First-principles data

Task: estimate the r2SCAN+rVV10 result for C10H24Br2GeP2 (C2/c, no. 15).
Answer: ⟨V_Bader⟩(Ge) 26.6 Å³, ⟨V_Bader⟩(C) 10.4 Å³, ⟨V_Bader⟩(P) 11.1 Å³, ⟨V_Bader⟩(H) 6.5 Å³ and ⟨V_Bader⟩(Br) 37.9 Å³

Task: estimate the r2SCAN+rVV10 result for SnN2I2 (C2/m, no. 12).
Answer: ⟨V_Bader⟩(Sn) 25.0 Å³, ⟨V_Bader⟩(N) 19.5 Å³ and ⟨V_Bader⟩(I) 49.1 Å³

Q: What does r2SCAN give for Na2Se2O7 (P-1, no. 2)?
A: The ⟨V_Bader⟩(Na) is 8.7 Å³, the ⟨V_Bader⟩(Se) is 8.6 Å³ and the ⟨V_Bader⟩(O) is 17.1 Å³.

Q: What does r2SCAN+rVV10 give for CsHgTe (Immm, no. 71)?
A: The ⟨V_Bader⟩(Cs) is 38.3 Å³, the ⟨V_Bader⟩(Hg) is 32.4 Å³ and the ⟨V_Bader⟩(Te) is 49.2 Å³.

Task: estimate the r2SCAN result for Pd2Te (I4/mmm).
Answer: ⟨V_Bader⟩(Pd) 16.5 Å³ and ⟨V_Bader⟩(Te) 20.5 Å³

Task: estimate the r2SCAN+rVV10 result for C2HO2Cl3 (P21/c, no. 14).
Answer: ⟨V_Bader⟩(C) 5.3 Å³, ⟨V_Bader⟩(H) 1.4 Å³, ⟨V_Bader⟩(O) 16.0 Å³ and ⟨V_Bader⟩(Cl) 29.2 Å³

Q: What does r2SCAN give for LaMg2SnGe (I4mm)?
A: The ⟨V_Bader⟩(La) is 25.9 Å³, the ⟨V_Bader⟩(Mg) is 7.4 Å³, the ⟨V_Bader⟩(Sn) is 43.2 Å³ and the ⟨V_Bader⟩(Ge) is 38.8 Å³.

Task: estimate the r2SCAN result for RaAl2Si2O8 (P-3, no. 147).
Answer: ⟨V_Bader⟩(Ra) 29.3 Å³, ⟨V_Bader⟩(Al) 3.5 Å³, ⟨V_Bader⟩(Si) 2.8 Å³ and ⟨V_Bader⟩(O) 18.0 Å³

Q: What does r2SCAN give for FeIr5 (P2/m, no. 10)?
A: The ⟨V_Bader⟩(Fe) is 9.4 Å³ and the ⟨V_Bader⟩(Ir) is 14.8 Å³.

Task: estimate the r2SCAN result for Hf3Ti2Zn (Cmmm, no. 65).
Answer: ⟨V_Bader⟩(Hf) 21.0 Å³, ⟨V_Bader⟩(Ti) 15.5 Å³ and ⟨V_Bader⟩(Zn) 21.6 Å³

Task: estimate the r2SCAN result for Ca2MgAu9Zn2 (C222).
Answer: ⟨V_Bader⟩(Ca) 13.1 Å³, ⟨V_Bader⟩(Mg) 5.5 Å³, ⟨V_Bader⟩(Au) 22.9 Å³ and ⟨V_Bader⟩(Zn) 13.3 Å³

Task: estimate the r2SCAN result for La2NiSn (Pnma, no. 62).
Answer: ⟨V_Bader⟩(La) 26.1 Å³, ⟨V_Bader⟩(Ni) 19.4 Å³ and ⟨V_Bader⟩(Sn) 40.9 Å³